Simulation summary

Within r2SCAN meta-GGA, SrGeO3 (Pm-3m) is found to have a formation energy per atom of -2.4 eV/atom.

Pt₄La₃As₂ (C2/m) was studied in r2SCAN meta-GGA, where its atomic volume equals 23 A^3/atom.

Sn₂Co₂ZrLa (P-3m1) was studied in DFT (PBEsol), where its minimum optical phonon frequency ω_min at the Γ point (imaginary modes negative) equals 106.9 cm⁻¹.

A lithium atom occupying a calcium lattice site in CaGe₄O₉ (C2) (defect formation energy minimized over growth conditions) was studied in r²SCAN with HSE06 band edges, where its defect formation enthalpy with the Fermi energy at midgap equals 1.24 eV.

CuMgScSe3 (Cmcm) was studied in r2SCAN meta-GGA, where its bulk modulus B_0 equals 61 GPa.

ScZr2Au6 (C2/m) was studied in r2SCAN meta-GGA, where its distance between the nearest scandium and gold atoms equals 2.87 angstrom, its shortest Au–Au bond length equals 2.88 angstrom and its distance between the nearest zirconium and gold atoms equals 2.88 angstrom.

Within HSE06 hybrid DFT, spinel magnesium scandium sulfide(111) surface (top layer a half layer of Sc, then Mg, from the bulk band edges) is found to have a surface EA of 3.3 eV.

V₂O₅ (vanadium pentoxide) (C2/m) was studied in r²SCAN+SOC, where its undoped conductivity σ divided by scattering time τ at 900 K equals 9.6e-05 ×10¹⁸ per Ω m s.

Within r²SCAN+rVV10, GaSr₃Na₃P₄ (P6₃mc) is found to have a Sr quadrupolar coupling constant C_Q (absolute value) of 23.5 MHz, a highest-frequency Sr NQR line of 3.63 MHz, a main component V_zz of the EFG tensor at Ga of 2.89 ×10²¹ V/m², an EFG asymmetry parameter η at the Ga site of 0.00, a Ga quadrupolar coupling constant C_Q (absolute value) of 11.9 MHz and a highest-frequency Ga NQR line of 5.97 MHz.

Re on W's site in W2MoSe6 (P-6m2) (in the growth that favours it most) was studied in r²SCAN+rVV10 with HSE06 band edges, where its defect formation energy at the valence band maximum (q = +1) equals -0.07 eV and its defect formation energy at the valence band maximum (q = -1) equals 2.43 eV.

FeBi₃O₆(010) surface (Cmc2₁) (top layer 2 O, then O, from the bulk band edges) was studied in HSE06 hybrid DFT, where its VBM depth below vacuum equals 6.5 eV.

Within anisotropic Eliashberg theory in r²SCAN, RhZrSi (P-62m) (spin-orbit: if heavy) is found to have a superconducting transition temperature from anisotropic Eliashberg theory in r2SCAN, including any correction for spin-orbit coupling of 3.8 K.

NiCa₂Si₂ (C2/m) was studied in r2SCAN meta-GGA, where its main component V_zz of the EFG tensor at Ni equals 1.28 ×10²¹ V/m², its EFG asymmetry parameter η at the Ni site equals 0.06, its Ni quadrupolar coupling constant C_Q (absolute value) equals 5.01 MHz and its highest-frequency Ni NQR line equals 2.51 MHz.

SnSr₃Br₄F₄ (P4mm) was studied in r2SCAN meta-GGA, where its 2p-projected electron count per F site in the occupied bands equals 5.7 and its mean energy of the filled fluorine 2p states measured from the valence band edge equals -4.08 eV.

glassy Y₀.₃₈Zn₀.₃₆Si₀.₂₆O₁.₄₅ was studied in r²SCAN+rVV10 (remark: a learned potential made the glass; this method failed its lab check; its conductivities tend to be low), where its Allen-Feldman thermal conductivity at 300 K equals 0.749 W/(m·K) and its thermal diffusivity α at 300 K equals 0.321 mm²/s.

NiGdCsO₃ (Cmcm) was studied in HSE06 hybrid DFT, where its theoretical smallest direct band-gap energy E_g,dir equals 3.55 eV.

Within MACE-MPA-0 (machine-learned potential), Hg₃Mg₃Se₅Te (P3m1) (with the lattice vectors of Cd₃Hg₃Se₅Te) is found to have a G_Hill of 15.12 GPa, an E_Hill of 39.11 GPa, a C11 of 57.18 GPa, a C12 of 22.16 GPa, a C13 of 16.95 GPa and a C33 of 57.04 GPa.

Within vdW-DF-cx, ZnLa₂Ca(001) surface (Immm) (12.3 Å slab) (remark: doubtful: it includes the strain energy of another functional's geometry) is found to have a specific surface energy of 1.4 J/m².

SrZnVP₂O₈ (P-1) was studied in r²SCAN+U, where its elastic constant C45 equals 3.1 GPa, its elastic constant C46 equals 0.8 GPa and its elastic constant C56 equals 7.2 GPa.

CO₂ (carbon dioxide) (Pnma) (0.5 GPa) was studied in HSE06+D3, where its m_e* equals 0.74 m_e.

Within r2SCAN meta-GGA, TbNb6Sn6 (P6/mmm) (remark: 4f levels left out) is found to have a theoretical SOC-corrected band gap of 0.00 eV.

Within r2SCAN meta-GGA, MoZr₆Te₂ (P-62m) is found to have a bulk modulus B_0 of 113 GPa.

SnGaCa₄ (C2/c) was studied in r2SCAN meta-GGA, where its main component V_zz of the EFG tensor at Ga equals 8.79 ×10²¹ V/m², its EFG asymmetry parameter η at the Ga site equals 0.53, its Ga quadrupolar coupling constant C_Q (absolute value) equals 36.3 MHz, its highest-frequency Ga NQR line equals 19.0 MHz, its main component V_zz of the EFG tensor at Sn equals 13.6 ×10²¹ V/m² and its EFG asymmetry parameter η at the Sn site equals 0.33.

A lithium atom occupying a calcium lattice site in SnCa₆O₈ (Fm-3m) (defect formation energy minimized over growth conditions) was studied in r²SCAN with HSE06 band edges, where its defect formation enthalpy with the Fermi energy at midgap equals 0.50 eV.